Task: estimate the r²SCAN+D3(BJ) result for Y4O4I3Br (Cm).
Answer: average distance from Br to its 3 nearest neighbors 2.929 Å and average distance from I to its 3 nearest neighbors 3.126 Å